Simulation summary

r2SCAN run on NaCu2O2 (space group Pnma), at 300 K finished: lattice thermal conductivity along the a axis within a single 100 nm grain = 4.6 W m⁻¹ K⁻¹, lattice thermal conductivity κL of an individual 100 nm crystallite along the b axis = 12 W m⁻¹ K⁻¹, lattice thermal conductivity along the c axis within a single 100 nm grain = 1.6 W m⁻¹ K⁻¹
r2SCAN+U run on alpha-manganous sulfate, 300 K finished: lattice thermal conductivity along the a axis within a single 100 nm grain = 4.1 W m⁻¹ K⁻¹, lattice thermal conductivity κL of an individual 100 nm crystallite along the b axis = 2.4 W m⁻¹ K⁻¹, lattice thermal conductivity along the c axis within a single 100 nm grain = 3.0 W m⁻¹ K⁻¹
r2SCAN+U run on magnesium manganese(III) oxide (space group I4₁/amd, no. 141), 300 K finished: lattice thermal conductivity along the a axis within a single 100 nm grain = 13 W m⁻¹ K⁻¹, lattice thermal conductivity κL of an individual 100 nm crystallite along the b axis = 13 W m⁻¹ K⁻¹, lattice thermal conductivity along the c axis within a single 100 nm grain = 5.9 W m⁻¹ K⁻¹
r2SCAN run on NaCu₃F₇ (space group C2/c, no. 15), 300 K finished: lattice thermal conductivity along the a axis within a single 100 nm grain = 1.8 W m⁻¹ K⁻¹, lattice thermal conductivity κL of an individual 100 nm crystallite along the b axis = 1.1 W m⁻¹ K⁻¹, lattice thermal conductivity along the c axis within a single 100 nm grain = 2.1 W m⁻¹ K⁻¹
r2SCAN+U run on nickelous sulfate (space group Cmcm, no. 63), 300 K finished: lattice thermal conductivity along the a axis within a single 100 nm grain = 9.5 W m⁻¹ K⁻¹, lattice thermal conductivity κL of an individual 100 nm crystallite along the b axis = 5.8 W m⁻¹ K⁻¹, lattice thermal conductivity along the c axis within a single 100 nm grain = 6.8 W m⁻¹ K⁻¹
r2SCAN run on Li₈CeO₆ (space group R3̄, no. 148), 300 K finished: lattice thermal conductivity along the a axis within a single 100 nm grain = 2.5 W m⁻¹ K⁻¹, lattice thermal conductivity κL of an individual 100 nm crystallite along the b axis = 2.5 W m⁻¹ K⁻¹, lattice thermal conductivity along the c axis within a single 100 nm grain = 2.5 W m⁻¹ K⁻¹
r2SCAN+U run on Mg₁₄ZnNiO₁₆ (space group P4/mmm, no. 123), 300 K finished: lattice thermal conductivity along the a axis within a single 100 nm grain = 11 W m⁻¹ K⁻¹, lattice thermal conductivity κL of an individual 100 nm crystallite along the b axis = 11 W m⁻¹ K⁻¹, lattice thermal conductivity along the c axis within a single 100 nm grain = 13 W m⁻¹ K⁻¹
r2SCAN+U run on HoVO3 (space group Pnma), at 300 K finished: lattice thermal conductivity along the a axis within a single 100 nm grain = 4.3 W m⁻¹ K⁻¹, lattice thermal conductivity κL of an individual 100 nm crystallite along the b axis = 4.2 W m⁻¹ K⁻¹, lattice thermal conductivity along the c axis within a single 100 nm grain = 4.0 W m⁻¹ K⁻¹